Compound & Symmetry & Case & Method & Calculated band gap [eV] \\
\hline
Rb$_{2}$AgVSe$_{4}$ & Fddd, no. 70 & start: r²SCAN & GW (G0W0@r2SCAN) & 1.75 \\